Calculated properties

- δ-NbN(100)/orthorhombic BiF3(010) contact: r2SCAN+rVV10 with HSE06 band edges (remark: this method failed a lab check: a barrier's change between two metals on one substrate) Schottky barrier Φp 5.36 eV